DFT-r2SCAN gives Nb4AlC2P (P-6m2) a volume of 14.2 Å³ per atom.
DFT-HSE06 predicts that the N_S defect in SSe7Zn8 (#216) has a transition level above valence band (0/-1) of 0.12 eV and a transition level below conduction band (0/-1) of 2.35 eV.
DFT-r2SCAN gives L12 Pt3Y an elastic constant (C11) of 262 GPa, an elastic constant (C12) of 148 GPa and an elastic constant (C44) of 91.4 GPa.
DFT-r2SCAN gives BaGe2Ni2 (#12) a mean Bader basin volume (Ba) of 27.4 Å³, a mean Bader basin volume (Ni) of 15.2 Å³ and a mean Bader basin volume (Ge) of 22.5 Å³.
DFT-HSE06 predicts that the (110) surface of BrFOSn2 (#67) (5.1 Å film) has a computed smallest direct gap of 3.450 eV.
r2SCAN+rVV10 predicts that tin(II) hydrogen phosphate (#14) has a hydrostatic bulk modulus of 29.5 GPa.
r2SCAN+rVV10 predicts that lead chlorobromide (#62) has an electron mass (along a) of 0.49 m_e, an electron mass (along b) of 0.52 m_e and an electron mass (along c) of 0.86 m_e.
DFT-r2SCAN gives O6SSb2 (#18) (remark: signs depend on the cell's orientation) a second-harmonic coefficient (d14) of 0.97 pm/V.
G0W0+BSE gives CdH4O2Br2 (C2/m) a binding energy of the lowest direct exciton of 0.697 eV and a refractive index at 589 nm with excitons of 1.741.
r2SCAN + SOC predicts that molybdenum tetraphosphide (#15) (remark: The undoped crystal's own electrons and holes change the coefficient by 10 μV/K or more up to 10²⁰ per cm³ at 300 K, up to 10²⁰ at 600 K and up to 10²⁰ at 900 K, and the second set's often at heavier doping and lower temperature too. Those values, of which some even have their sign reversed, hang on the overlap, and on giving electrons and holes the same relaxation time. r2SCAN can close a real gap. HSE06 gives these bands a gap of 0.03 eV) has a undoped Seebeck coefficient (best conducting, 300 K) of 18 μV/K, a undoped Seebeck coefficient (best conducting, 600 K) of 52 μV/K, a undoped Seebeck coefficient (best conducting, 900 K) of 76 μV/K, a undoped Seebeck coefficient (second, 300 K) of -24 μV/K, a undoped Seebeck coefficient (second, 600 K) of -51 μV/K and a undoped Seebeck coefficient (second, 900 K) of -62 μV/K.
DFT-r2SCAN predicts that VNi5Pt6 (Cmmm) has a volume of 13.2 Å³ per atom.
DFT-r2SCAN gives CoSi2Y3 (#62) a mean Bader charge (Y) of 1.56 e, a mean Bader charge (Co) of -1.07 e and a mean Bader charge (Si) of -1.80 e.